| Formula | Space group | Case | Functional | Remark | Result | measured |
|---|---|---|---|---|---|---|
| CaLaCu2 | No. 38 | - | r2SCAN | - | shortest Cu–Cu bond length 2.60 angstrom; minimum La–Cu interatomic distance 2.97 angstrom; minimum Ca–Cu interatomic distance 2.98 angstrom | - |
| NbIr3 | P63/mmc | - | r2SCAN | - | shear modulus G 200 GPa; E-modulus 502 GPa; Poisson's ratio 0.25; density 18.8 g cm⁻³; bulk modulus under hydrostatic loading 338 GPa; Ranganathan–Ostoja-Starzewski anisotropy index 0.09 | NbIr3 (L12, Pm-3m): density = 18.8 g/cm³ |
| CaMg4Ag2 | No. 65 | - | r2SCAN | - | shortest Ag–Ag bond length 2.69 angstrom; minimum Mg–Ag interatomic distance 2.77 angstrom; minimum Ca–Ag interatomic distance 3.38 angstrom | - |
| arsenic selenide | No. 166 | hole carriers | HSE06+SOC | - | Seebeck coefficient α for a doping density of 1e+18/cm³ at 600 K 650 μV/K; Seebeck coefficient α for a doping density of 1e+19/cm³ at 600 K 456 μV/K; Seebeck coefficient α for a doping density of 1e+20/cm³ at 600 K 263 μV/K; Seebeck coefficient α for a doping density of 1e+21/cm³ at 600 K 98 μV/K | - |
| β-KCeF4 | - | - | r2SCAN+U | - | root-mean-square displacement of K along one axis at 0 K 0.059 angstrom; root-mean-square displacement of Ce along one axis at 0 K 0.034 angstrom; root-mean-square displacement of F along one axis at 0 K 0.064 angstrom | - |
| C10H14N8O4S2 | No. 14 | point defect V_N | HSE06 | further charges may be stable | (0/+1) level relative to the valence band maximum 1.65 eV; (0/+1) level's depth below the conduction band minimum 3.34 eV; (-1/0) level relative to the valence band maximum 2.63 eV; (-1/0) level's depth below the conduction band minimum 2.36 eV | - |
| B-V2O5 | C2/c | Re substituting for V, 1 in 8 | PBEsol | doubtful: the moment doesn't fit the electron count, so bands are partly filled on this k-mesh | total spin moment per cell 0.935 μB; maximum site-projected spin moment 0.130 μB | - |
| VRh2Ir8 | No. 12 | - | r2SCAN | - | formation energy -0.19 eV per atom | - |
| CdHg3Zn4Te8 | P3m1 | - | Stillinger-Weber (force field) | - | bulk elastic modulus 48 GPa | - |
| FrY(CO3)2 | No. 15 | - | r2SCAN | - | average Bader charge of Fr 0.92 e; average Bader charge of Y 2.37 e; average Bader charge of C 2.35 e; average Bader charge of O -1.33 e | - |
| Ca2Sn3O8 | No. 186 | at 600 K | r2SCAN | - | third-order force as a percentage of the second-order force for classical thermal displacements 22; percent of heat-carrying phonon scattering due to four-phonon processes 9; tunnelling contribution as a percentage of thermal conductivity 18 | - |
| Er2HfS5 | No. 12 | - | r2SCAN+rVV10 | - | bulk elastic modulus 48 GPa | - |
| Ba2ScAlTe5 | No. 36 | - | r2SCAN+rVV10 | - | cV(298 K) 0.220 J/(g K) | - |
| Tl3MnAl2Te6 | C2/m | - | r2SCAN+rVV10 | - | net magnetization 0.36 μ_B/atom | - |
| VFe4Ir | No. 12 | - | r2SCAN | - | net magnetization 1.59 μ_B/atom | - |
| Ba2GdCl7 | P21/c | - | r2SCAN+rVV10 | - | shear modulus G 16.0 GPa; E-modulus 41.8 GPa; Poisson's ratio 0.31; density 4.07 g cm⁻³; bulk modulus under hydrostatic loading 35.2 GPa; Ranganathan–Ostoja-Starzewski anisotropy index 0.18 | - |
| Cr6AlP | Pm-3 | - | r2SCAN | metallic, and in good metals electrons carry most of the heat | bulk-to-shear modulus ratio 0.73; longitudinal elastic wave velocity (vl) 6.53 km/s; S-wave velocity VS 4.55 km/s; mean sound velocity vm 4.94 km/s; Debye temperature θD 646 K; minimum lattice thermal conductivity κ_min 1.7 W/(m K) | - |
| ZrTi2Co | No. 123 | - | r2SCAN | - | bare conduction-electron plasma energy Ep 4.13 eV; lowest principal unscreened plasma frequency 3.58 eV; lowest plasmon energy ħω_pl 16.20 eV; plasmonic quality factor −ε1/ε2 at 633 nm 0.02; solar absorptivity of the opaque material 39 %; visible light transmission (VLT) through a 10 nm film 19 % | - |
| ilmenite-type LN | No. 148 | point defect Ho_Li, in the growth that favours it most | r2SCAN with HSE06 band edges | further charges may be stable | formation energy at the VBM for charge state +2 -6.93 eV | - |
| Co4B6O13 | No. 217 | - | r2SCAN+U and HSE06 | signs depend on the cell's orientation | piezoelectric modulus e14 -0.12 C/m² | - |
| Nb6SbTe | Pm-3 | (100) surface, ending in Nb2Te over Nb and, on the other side, ending in Nb over Nb2Sb | r2SCAN | - | average surface formation energy 2.09 J m-2; mean surface stress (fxx + fyy)/2 (tension positive) 2.0 N/m | - |
| Ca2Pt3CuAs4 | No. 21 | point defect Pb_As (site 2 of 3), 1 in 12 | r2SCAN | - | mean density of states in a window of roughly ±0.4 eV centred on EF 0.359 states/eV per atom | - |
| RbIn3Br6 | No. 14 | - | r2SCAN+rVV10 | - | theoretical Eg (direct) 2.38 eV | - |
| ZnMnO3 | No. 62 | - | r2SCAN+U | - | atomic volume 9.2 Å3/atom | - |
| Hf2Mn | No. 139 | - | HSE06 | - | bulk elastic modulus 129 GPa | - |
| Cs2RbAgF6 | No. 225 | - | r2SCAN | - | average on-site plus induced spin moment μs per Ag 2 μB | - |
| Sc2Zr | No. 12 | - | r2SCAN | - | bulk elastic modulus 67 GPa | - |
| Ti2ZnIn | No. 123 | - | r2SCAN | - | bulk elastic modulus 105 GPa | - |
| La2Ni4AsP3 | P-4m2 | - | r2SCAN | - | interband contribution to ε2 at 3 eV 11; interband contribution to ε2 at 5 eV 9.7 | - |
| Ir3Ni4 | C2/m | - | PBEsol | - | theoretical band gap 0.00 eV | - |
| C16H28CuN2O10S4 | No. 2 | - | r2SCAN+rVV10 | - | electron effective mass along a direction 8° from [100] 0.85 m₀; conduction-band effective mass 19° off the ac-plane normal 2.6 m₀ | - |
| BaGaAlSe4 | P4/nbm | electrons | r2SCAN+SOC | - | Seebeck coefficient α for a doping density of 1e+18/cm³ at 600 K -450 μV/K; Seebeck coefficient α for a doping density of 1e+19/cm³ at 600 K -256 μV/K; Seebeck coefficient α for a doping density of 1e+20/cm³ at 600 K -101 μV/K | - |